First-principles data

formula & space group & method & result \\
\hline
orthorhombic BaCdO$_{2}$ & Pnma & r²SCAN & percent change of axes for 1 percent of volume (a) 0.34; percent change of axes for 1 percent of volume (b) 0.33; percent change of axes for 1 percent of volume (c) 0.33 \\
monoclinic BiIn$_{3}$S$_{6}$ & P2$_{1}$/m & r²SCAN+rVV10 & percent change of axes for 1 percent of volume (a) 0.20; percent change of axes for 1 percent of volume (b) 0.13; percent change of axes for 1 percent of volume (c) 0.32 \\
LiB & P63/mmc & r²SCAN & percent change of axes for 1 percent of volume (a) 0.43; percent change of axes for 1 percent of volume (c) 0.14 \\
BiInSe3 & R3m & r²SCAN+rVV10 & percent change of axes for 1 percent of volume (a) 0.15; percent change of axes for 1 percent of volume (c) 0.70 \\
AlTi4N3 & P63/mmc & r²SCAN & percent change of axes for 1 percent of volume (a) 0.32; percent change of axes for 1 percent of volume (c) 0.36 \\
tetragonal TaPd$_{5}$Cu$_{2}$ & I4/mmm & r²SCAN & percent change of axes for 1 percent of volume (a) 0.29; percent change of axes for 1 percent of volume (c) 0.43 \\
YMn8Fe4 & Cm & r²SCAN & percent change of axes for 1 percent of volume (a) 0.34; percent change of axes for 1 percent of volume (b) 0.31; percent change of axes for 1 percent of volume (c) 0.34 \\
orthorhombic GdGaO$_{3}$ & Pnma & r²SCAN & percent change of axes for 1 percent of volume (a) 0.37; percent change of axes for 1 percent of volume (b) 0.34; percent change of axes for 1 percent of volume (c) 0.29 \\
tetragonal Pb$_{4}$Zr$_{3}$TiO$_{12}$ & I4mm & r²SCAN & percent change of axes for 1 percent of volume (a) 0.18; percent change of axes for 1 percent of volume (c) 0.65 \\
tetragonal BaNi$_{2}$As$_{2}$ & - & r²SCAN & percent change of axes for 1 percent of volume (a) 0.28; percent change of axes for 1 percent of volume (c) 0.44 \\
tetragonal Fe$_{5}$Ni$_{2}$ & I4/mmm & r²SCAN & percent change of axes for 1 percent of volume (a) 0.29; percent change of axes for 1 percent of volume (c) 0.42 \\
monoclinic NH$_{4}$Fe(HCO$_{2}$)Cl$_{2}$ & C2/c & r²SCAN+U+rVV10 & percent change of axes for 1 percent of volume (a) 0.91; percent change of axes for 1 percent of volume (b) -0.09; percent change of axes for 1 percent of volume (c) 0.06 \\
BaMg2(AsO4)2 & R-3 & r²SCAN & percent change of axes for 1 percent of volume (a) 0.09; percent change of axes for 1 percent of volume (c) 0.81 \\
orthorhombic Ba$_{2}$CuF$_{6}$ & Cmce & r²SCAN & percent change of axes for 1 percent of volume (a) 0.31; percent change of axes for 1 percent of volume (b) 0.27; percent change of axes for 1 percent of volume (c) 0.42 \\
tetragonal Cu$_{3}$VO$_{4}$ & I$\bar{4}$2m & r²SCAN & percent change of axes for 1 percent of volume (a) 0.31; percent change of axes for 1 percent of volume (c) 0.38 \\
tetragonal CaAg$_{2}$Ge$_{2}$ & I4/mmm & r²SCAN & percent change of axes for 1 percent of volume (a) 0.39; percent change of axes for 1 percent of volume (c) 0.21 \\
tetragonal GaAlP$_{2}$ & P$\bar{4}$m2 & r²SCAN & percent change of axes for 1 percent of volume (a) 0.34; percent change of axes for 1 percent of volume (c) 0.33 \\
monoclinic Cu$_{3}$GeO$_{2}$(PO$_{4}$)$_{2}$ & P2$_{1}$/m & r²SCAN & percent change of axes for 1 percent of volume (a) 0.40; percent change of axes for 1 percent of volume (b) 0.23; percent change of axes for 1 percent of volume (c) 0.50 \\
tetragonal CuO & P4$_{2}$/mmc & r²SCAN & percent change of axes for 1 percent of volume (a) 0.44; percent change of axes for 1 percent of volume (c) 0.11 \\
tetragonal BaZnBi$_{2}$ & I4/mmm & r²SCAN+rVV10 & percent change of axes for 1 percent of volume (a) 0.21; percent change of axes for 1 percent of volume (c) 0.58 \\
orthorhombic BaCu$_{2}$O$_{3}$ & Cmmm & r²SCAN & percent change of axes for 1 percent of volume (a) 0.20; percent change of axes for 1 percent of volume (b) 0.11; percent change of axes for 1 percent of volume (c) 0.69 \\
orthorhombic Zr$_{3}$GaO & Cmcm & r²SCAN & percent change of axes for 1 percent of volume (a) 0.29; percent change of axes for 1 percent of volume (b) 0.42; percent change of axes for 1 percent of volume (c) 0.29 \\
hexagonal TaN & P$\bar{6}$2m & r²SCAN & percent change of axes for 1 percent of volume (a) 0.35; percent change of axes for 1 percent of volume (c) 0.30 \\
C14 ZrAl$_{2}$ & - & r²SCAN & percent change of axes for 1 percent of volume (a) 0.32; percent change of axes for 1 percent of volume (c) 0.35 \\